Q: What does PET-MAD-S 1.6 (machine-learned potential) give for SrMgAg2Zn2 (P-3m1)?
A: The unit cell volume (Z = 1) is 130.1 Å³ and the volume per atom is 21.68 Å³.

Q: What does vdW-DF-cx give for AuMn$_3$O$_8$Tl (Cm, #8)?
A: The unit cell volume (Z = 2) is 302.1 Å³ and the volume per atom is 11.62 Å³.

Q: What does SevenNet-0 (machine-learned potential) give for Bi$_5$TeY$_6$ (C2/m, #12)?
A: The unit cell volume is 756.4 Å³ and the number of formula units Z is 2.

Task: estimate the r2SCAN result for AlB$_2$InO$_6$ (R-3, #148).
Answer: unit cell volume (hexagonal axes) 273.3 Å³ and number of formula units Z 3

Task: estimate the r2SCAN result for O$_2$PtRh (P6$_3$/mmc, #194).
Answer: unit cell volume (Z = 2) 95.20 Å³ and volume per atom 11.90 Å³

Task: estimate the r2SCAN result for AgNiSe$_2$ (R-3m, #166).
Answer: unit cell volume (hexagonal axes, Z = 3) 219.4 Å³

Q: What does PBE give for O$_{12}$Ti$_7$ (P-6, #174)?
A: The unit cell volume is 166.2 Å³ and the number of formula units Z is 1.

Task: estimate the r2SCAN result for Cu$_2$GeSe$_3$ (P31m, #157).
Answer: unit cell volume (Z = 2) 261.7 Å³

Q: What does PBEsol give for AgAlTe$_2$ (R-3m, #166)?
A: The unit cell volume (hexagonal axes, Z = 3) is 285.1 Å³.

Q: What does r2SCAN give for Zr2NS (P63/mmc)?
A: The unit cell volume is 120.0 Å³ and the number of atoms in the cell is 8.

Task: estimate the r2SCAN+rVV10 result for CoFeRuSi (F-43m, #216).
Answer: unit cell volume 189.1 Å³ and number of formula units Z 4

Q: What does MS2 give for BiCuH$_4$ (R-3m, #166)?
A: The unit cell volume (hexagonal axes) is 180.9 Å³ and the number of atoms in the cell is 18.

Q: What does rev-vdW-DF2 give for Br$_6$FeMn (R3, #146)?
A: The unit cell volume (hexagonal axes, Z = 3) is 632.9 Å³.

Q: What does rVV10 give for STe$_2$ (Fmmm, #69)?
A: The unit cell volume is 374.7 Å³ and the number of atoms in the cell is 12.

Q: What does PBEsol give for AuClCs$_4$I$_2$ (P2/m, #10)?
A: The unit cell volume is 391.4 Å³ and the number of formula units Z is 1.

Q: What does PBE give for Cl$_2$IK (R-3m, #166)?
A: The unit cell volume (hexagonal axes) is 1561 Å³ and the number of formula units Z is 9.

Task: estimate the PET-OMAD-S (machine-learned potential) result for Hg$_2$MgTe$_5$Zn$_2$ (R3m, #160).
Answer: unit cell volume (hexagonal axes, 30 atoms) 949.4 Å³

Q: What does HSE06 give for BaSrMgWO6 (F-43m)?
A: The unit cell volume (Z = 4) is 514.3 Å³.

Task: estimate the PET-OMat-S (machine-learned potential) result for PbHgZn2Te4 (Cm).
Answer: unit cell volume 546.7 Å³ and number of atoms in the cell 16

Q: What does r2SCAN+U give for β'-Mo$_3$O$_{12}$Sm$_2$?
A: The unit cell volume is 1184 Å³ and the number of atoms in the cell is 68.

Q: What does PET-OMAD-S (machine-learned potential) give for β-Ge$_3$N$_4$ (P6$_3$/m, #176)?
A: The unit cell volume is 173.1 Å³ and the number of atoms in the cell is 14.

Task: estimate the PBEsol result for AgBiSn (R-3m, #166).
Answer: unit cell volume (hexagonal axes, 18 atoms) 504.0 Å³

Task: estimate the r2SCAN result for LuLaGeN2O2 (#156).
Answer: unit cell volume (Z = 1) 116.0 Å³

Task: estimate the r2SCAN+rVV10 result for Ga$_2$I$_4$InTl (P2/m, #10).
Answer: unit cell volume (Z = 1) 301.8 Å³